First-principles data

Calculations on Ac3MnRe2N8 (P-3m1, trigonal) with r²SCAN yield a spontaneous magnetization of 0.22 T and a spin polarisation at the Fermi level of -100 %.
Calculations on HfNbFe3Al (R3m, rhombohedral) with GGA-PBEsol yield a mean atomic volume of 14 Å³/atom.
With r²SCAN, we obtain for MnPt2Au (P4/mmm, tetragonal) a bulk modulus B_0 of 196 GPa.
With r²SCAN, we obtain for CrAu8Ga2 (C2/m, monoclinic) a Cr spin moment magnitude (with SOC) of 3.79 μ_B and a net spin moment μ_S from a spin-orbit calculation of 4.26 μB per formula unit.
Calculations on the (20-21) surface of Hf3Ti2Al3 (P63/mcm) with r²SCAN yield a specific surface energy of 2.2 J m⁻².
With r²SCAN, we obtain for ScZr2InB (P4/mmm) an unscreened Drude plasma energy of 2.87 eV, a first (lowest) plasmon energy of 14.63 eV, a solar absorptance α_s (opaque) of 51 %, a visible transmittance T_vis at a film thickness of 10 nm of 19 %, a width of the hyperbolic region of 0.00 eV and a mean interband ε″ (800–2500 nm) of 9.9.
With r2SCAN with spin–orbit coupling, we obtain for hole-type charge carriers in AgAlGeTe4 (I-4, tetragonal) (remark: The undoped crystal's own electrons and holes change the coefficient by 10 μV/K or more up to 10¹⁸ per cm³ at 600 K and up to 10¹⁹ at 900 K, and the second set's often at heavier doping and lower temperature too. Those values hang on the gap, and on giving electrons and holes the same relaxation time. r2SCAN usually makes a gap too narrow. HSE06 gives these bands a gap of 0.88 eV) a Seebeck coefficient (1e+18 cm⁻³ doping, 600 K) of 462 μV/K, a Seebeck coefficient (1e+19 cm⁻³ doping, 600 K) of 325 μV/K, a Seebeck coefficient (1e+20 cm⁻³ doping, 600 K) of 185 μV/K and a Seebeck coefficient (1e+21 cm⁻³ doping, 600 K) of 93 μV/K.
Calculations on an Ag interstitial in amorphous SiO2 with HSE (remark: this method failed its lab check; a learned potential made the glass; HSE06 spreads holes too much in silica) yield a standard deviation over sites of the +1/0 transition level above the valence band edge of 0.22 eV and a standard deviation over sites of the 0/-1 transition level above the valence band edge of 0.27 eV.
Calculations on CaY2Zn (P4mm, tetragonal) with r²SCAN yield a magnitude of e²qQ/h at the Zn site of 2.05 MHz and a highest NQR transition frequency for Zn of 0.614 MHz.
Calculations on Gd2Si2O7 (Pnma, orthorhombic) with HSE yield a calculated smallest direct band-gap energy E_g,dir of 6.87 eV.
With r²SCAN, we obtain for CeCoCd (Cmcm, orthorhombic) a Ce–Co nearest-neighbor distance of 2.63 angstrom and a Co–Cd nearest-neighbor distance of 2.69 angstrom.
With r²SCAN, we obtain for La4ZnSi3 (Pmm2) an occupation n_3p per Si atom of 2.9 and a barycentre of the filled part of the Si 3p band referenced to the Fermi energy of -2.37 eV.
Calculations on RbK3In2Cl6 (C2/m, monoclinic) with r2SCAN+rVV10 yield an average Rb Bader charge of 0.85 e, an average K Bader charge of 0.85 e, an average In Bader charge of 0.77 e and an average Cl Bader charge of -0.82 e.
With r²SCAN, we obtain for SrIn2ZrN4 (I-42m, tetragonal) a magnetic moment per atom of 0.0 μ_B/atom.
Calculations on CrBr2Cl (C2/m, monoclinic) with r2SCAN with spin–orbit coupling yield a magnetic anisotropy constant K of 0.071 MJ/m³, an E_MAE of 0.045 meV per magnetic atom and a spin magnetization μ₀M of 0.34 T.
With r²SCAN, we obtain for La2RhN3 (Immm) a mean interband ε″ (800–2500 nm) of 5.1.